First-principles data

Formula	Symmetry	Method	Remark	Result
Na	No. 229	GGA-PBEsol	-	unit cell volume 72.56 Å³; number of atoms in the cell 2
intermetallic Ta$_5$Cr$_4$	No. 139	GGA-PBEsol	-	unit cell volume 266.8 Å³; number of formula units Z 2; volume per atom 14.82 Å³
Ba1 Ca1 O6 Se1 Sr1	No. 216	HSE	-	unit cell volume 532.3 Å³; number of formula units Z 4
Au3 Sb1	No. 59	PET-OMat-S (machine-learned potential)	-	unit cell volume 162.0 Å³; number of atoms in the cell 8
intermetallic Pd$_{11}$Ag$_{24}$Bi	No. 8	r²SCAN	-	unit cell volume (72 atoms) 1204 Å³
intermetallic Ag$_3$Cu	No. 166	MACE-MPA-0 (machine-learned potential)	-	unit cell volume (hexagonal axes, Z = 6) 399.3 Å³
Cd3 Se4 Te4 Zn5	No. 160	Stillinger-Weber (force field)	-	unit cell volume (hexagonal axes) 1308 Å³; number of formula units Z 3
Li1 Ni2 O8 Si2 Ti1	No. 7	r2SCAN+U	-	unit cell volume (28 atoms) 285.3 Å³
thallium aluminum telluride (TlAlTe$_2$)	No. 140	r2SCAN+rVV10	-	unit cell volume (Z = 4) 495.5 Å³
intermetallic UAl$_4$	No. 74	SevenNet-l3i5 (machine-learned potential)	not the ground state	unit cell volume (20 atoms) 374.6 Å³
K	No. 229	DFT-LDA	-	unit cell volume 117.0 Å³; number of atoms in the cell 2
dolomite-type BaSn(BO$_3$)$_2$	-	HSE	-	unit cell volume (hexagonal axes) 387.3 Å³; number of formula units Z 3
Cs2PdF6	Fm-3m	HSE	-	unit cell volume 761.2 Å³; number of atoms in the cell 36; volume per atom 21.15 Å³
sodium scandium indium oxide (Na$_2$ScInO$_4$)	No. 166	r2SCAN+rVV10	-	unit cell volume (hexagonal axes) 284.9 Å³; number of atoms in the cell 24
cesium potassium aluminum antimonide (Cs$_6$K$_3$AlSb$_4$)	No. 194	r2SCAN+rVV10	-	unit cell volume 1190 Å³; number of formula units Z 2; volume per atom 42.50 Å³
YSc2GaN4	Cmmm	r²SCAN	-	unit cell volume 188.5 Å³; number of atoms in the cell 16
intermetallic MgAu$_2$Ga	No. 225	mBEEF	-	unit cell volume 261.1 Å³; number of atoms in the cell 16
naquite (FeSi)	-	GGA-PBEsol	-	unit cell volume 85.53 Å³; number of atoms in the cell 8
lanthanum silver silicide (LaAg$_2$Si$_2$)	No. 139	SevenNet-l3i5 (machine-learned potential)	-	unit cell volume (Z = 2) 200.1 Å³
iridium platinum silicide (IrPtSi$_2$)	No. 11	GGA-PBE	-	unit cell volume (Z = 2) 119.5 Å³
WPtNi2	I-4m2	r2SCAN+rVV10	-	unit cell volume (8 atoms) 101.9 Å³
In3AlP4	Cm	GGA-PBEsol	-	unit cell volume 385.4 Å³; number of atoms in the cell 16
C14 Ni3 Te6	No. 147	r2SCAN+rVV10	-	unit cell volume (Z = 1) 364.3 Å³; volume per atom 15.84 Å³
scandium gallium nitride (ScGa$_2$N$_3$)	No. 36	PET-OMat-S (machine-learned potential)	-	unit cell volume (24 atoms) 303.2 Å³